hybrid DFT (HSE06) gives Li$_{5}$TaO$_{5}$ (C2/m, No. 12) a ⟨d⟩ from the Ta site to its 6 NNs of 1.981 Å.